First-principles data

According to r²SCAN, the (101) surface of L10 MnPd [P4/mmm] has an E_ads(H) from r2SCAN of -0.43 eV, an E_ads(S) from r2SCAN of -1.92 eV and a hydrogen adsorption energy minus sulfur adsorption energy with the r2SCAN meta-GGA functional of 1.49 eV.